Within v2-sregTM, K3MoTe4 (I-43m) is found to have a density of states within about 0.2 eV of the Fermi level of 0.442 states/eV per atom, a spin polarisation near the Fermi level of 99.24 % and a largest spin moment on one atom of 0.866 μB.

V6W5Ge (No. 71) was studied in r2SCAN meta-GGA, where its reflectance (450 nm) equals 53 %, its reflectance (550 nm) equals 55 %, its reflectance (633 nm) equals 58 % and its reflectance (650 nm) equals 58 %.